Calculated properties

compound; symmetry; case; functional; remark; result
rhombohedral GaRhF6; R-3; -; r2SCAN; -; "per-axis rms displacement of Ga atoms from equilibrium at 0 K 0.036 Å; per-axis rms displacement of Rh atoms from equilibrium at 0 K 0.031 Å; per-axis rms displacement of F atoms from equilibrium at 0 K 0.058 Å"
hexagonal Cs4Rb2SbAs; P-6m2; -; r2SCAN+rVV10; -; "number of 5p electrons per cesium atom in filled states 6.0; mean energy of the filled cesium 5p states measured from the valence band edge -10.02 eV; number of 4p electrons per rubidium atom in filled states 6.0; mean energy of the filled rubidium 4p states measured from the valence band edge -12.35 eV; number of 5s electrons per antimony atom in filled states 1.8; mean energy of the filled antimony 5s states measured from the valence band edge -7.28 eV"
orthorhombic MgTi3Pt4; Pmma; -; r2SCAN; -; "Ti 3d projected DOS at the Fermi level (states/eV per Ti atom) 0.94; Pt 5d projected DOS at the Fermi level (states/eV per Pt atom) 0.19"
orthorhombic Cs2CuNbTe4; Fddd; -; r2SCAN+rVV10; -; net spin moment 0.00 μB/atom
CaMnF5; C2/c; Mg substituting for Mn, 1 in 4; PBEsol; not the ground state; "total spin magnetic moment of the cell 11 μB; maximum local spin moment 3.076 μB"
trigonal LaTlI; P-3m1; two-dimensional crystal, layer count 1; r2SCAN+rVV10+SOC; -; surface ionisation energy 4.00 eV
trigonal CaBeNH; P3m1; -; r2SCAN; -; "harmonic mean of the directional hole effective masses 0.470 m_0; isotropic shear modulus μ (Hill approximation) 47.75 GPa; VRH Young's modulus 121.4 GPa; single-crystal elastic constant C11 170.9 GPa; single-crystal elastic constant C12 109.0 GPa"
monoclinic AcWO4; C2/c; -; r2SCAN+U; -; "average Ac Bader charge 2.36 e; average W Bader charge 2.79 e; average O Bader charge -1.29 e"